Simulation summary

## cubic BaVO3 (barium vanadium oxide) (#221)
PBEsol+DMFT results
electronic heat capacity coefficient γ: 8.775 mJ/(mol K²)

## rhombohedral Ag6ReF12 (silver rhenium fluoride) (#148)
r2SCAN results
energy above hull: 71 meV/atom
cohesive energy: 3.41 eV/atom
states at Fermi level: 0.39 per eV per atom
unenhanced Sommerfeld coefficient: 17.3 mJ/(mol K²)
density: 6.02 g/cm³
formation energy with spin-orbit coupling: -1.554 eV/atom